First-principles data

Formula & Space group & Functional & Result \\
\hline
LaYO3 & P3m1 & PW91 & unit-cell volume 75.81 Å³; number of atoms in the cell 5; volume per atom 15.16 Å³ \\
wurtzite lithium bromide & #186 & HSE06+D3 & unit-cell volume (4 atoms) 93.48 Å³ \\
rock-salt lithium chloride & #225 & PBEsol & unit-cell volume (Z = 4) 129.6 Å³ \\
ZrTi$_{3}$O$_{8}$ & #122 & HSE06+D3 & unit-cell volume 565.4 Å³; number of formula units Z 4; volume per atom 11.78 Å³ \\